Simulation summary

When CMo<sub>2</sub> (P-3m1) is calculated with PBEsol, the unit cell volume is 36.74 Å³, the number of formula units Z is 1 and the volume per atom is 12.25 Å³.
We ran r²SCAN on hexagonal molybdenum phosphide and found that its unit cell volume is 28.84 Å³ and its number of formula units Z is 1.
We ran r²SCAN+U on Ba<sub>2</sub>Cu<sub>3</sub>O<sub>5</sub> (Cmmm) and found that its unit cell volume is 299.8 Å³ and its number of formula units Z is 2.
When NaLiFe2Sn4O12 (C2) is calculated with r²SCAN+U, the unit cell volume is 530.8 Å³, the number of formula units Z is 2 and the volume per atom is 13.27 Å³.